PbBi2TiO6 [R3] was studied in r2SCAN meta-GGA, where its unit cell volume (hexagonal axes) equals 453.1 Å³ and its number of atoms in the cell equals 30.
Within MS-PBEl, ordered Ba0.5Ca0.5N2 [C2] is found to have a unit cell volume of 193.3 Å³ and a number of atoms in the cell of 12.